Within DFT (LDA), spinel CdCr₂O₄ (remark: the highest polar mode's) is found to have a TO(Γ) frequency of 602 1/cm.
Within vdW-DF3-opt2, AlSb [F-43m] is found to have a TO(Γ) frequency of 308 1/cm. In the lab, AlSb (F-43m) shows a zone-centre TO phonon of 319 cm⁻¹ (zincblende).
Within r2SCAN0, NaCl-type TeYb is found to have a TO(Γ) frequency of 106 1/cm. As measured, it has a zone-centre TO phonon of 98 cm⁻¹ (IR).